CsCu4As2 (space group R-3m) / r2SCAN+rVV10 / crystallographic density D_x: 6.67 g/cm3 / energy relative to competing phases: 11 meV atom⁻¹ / cohesive energy (E_coh): 3.56 eV per atom / total density of states (TDOS) at E_F: 0.27 per eV per atom
Zr2ZnGa9 (space group P4/mmm) / DFT-r2SCAN / crystallographic density D_x: 7.09 g/cm3